DFT results

r2SCAN+D3(BJ) predicts that a free-standing 2D crystal of bismuth telluroiodide [P3m1, #156] (2-layer-thick film) has a hole effective mass (harmonic mean over directions) of 0.861 m₀.